Crystal; Symmetry; Method; Result
ordered Cs0.5Li0.5H; P4/mmm; r2SCAN; "density ρ 2.90 g cm⁻³; E_compound − E_competing phases 178 meV/atom; cohesive energy 1.92 eV per atom"
ScTlS2; P63/mmc; r2SCAN+rVV10; "density ρ 5.71 g cm⁻³; E_compound − E_competing phases -30 meV/atom; cohesive energy 4.79 eV per atom"
Co2CeAs2; I4/mmm; r2SCAN; "density ρ 8.17 g cm⁻³; E_compound − E_competing phases 41 meV/atom; cohesive energy 4.58 eV per atom; D(EF) 0.62 per eV per atom"
TiTlLi3Se4; R3m; r2SCAN+rVV10; "density ρ 4.13 g cm⁻³; cohesive energy 3.73 eV per atom"
BaZnH4; F-43m; r2SCAN; "density ρ 3.90 g cm⁻³; E_compound − E_competing phases 82 meV/atom; cohesive energy 2.51 eV per atom"
FeNiP2S2; P21; PBE; "density ρ 4.92 g cm⁻³; E_compound − E_competing phases -22 meV/atom; cohesive energy 4.28 eV per atom"
Zn2Ba; Imma; r2SCAN; "density ρ 5.76 g cm⁻³; cohesive energy 1.86 eV per atom; D(EF) 0.54 per eV per atom"
nickel(IV) fluoride; Cmce; r2SCAN; "density ρ 3.95 g cm⁻³; E_compound − E_competing phases 40 meV/atom; cohesive energy 3.16 eV per atom; D(EF) 0.43 per eV per atom"